Computed values

| Formula | Space group | Case | Functional | Average transverse strain [%] |
|---|---|---|---|---|
| GaAl2B2Sb5 | R3m | -1.5% uniaxial deformation along [0001] | r2SCAN | 0.336 |